{"formula": "cubic YbPo", "sg": "Fm-3m", "xc": "Boltzmann equation in r2SCAN", "share of the lattice thermal conductivity that is tunnelling between modes at 300 K by the Boltzmann equation in r2SCAN [%]": 0.55, "mean width of the phonons, as a share of their frequency, at 300 K by the Boltzmann equation in r2SCAN [%]": 0.93}
{"formula": "tetragonal MgSiAs2(110) covered by monoclinic MgMoO4(110)", "xc": "r2SCAN+rVV10", "work of separation [J/m²]": 0.565, "shortest distance across [Å]": 1.79, "interface dipole [eV]": -1.46}
{"formula": "CdI2Cl8", "sg": "C2/c", "xc": "r2SCAN+rVV10", "nearest neighbours (I–Cl) [Å]": 2.40, "nearest neighbours (Cd–Cl) [Å]": 2.54}
{"formula": "D022 TaNi3", "sg": "I4/mmm", "case": "-3.6% biaxial strain in the (001) plane, other dimensions held", "xc": "BEEF-vdW", "lowest optical phonon at the zone centre (negative if imaginary) [cm⁻¹]": 166.6}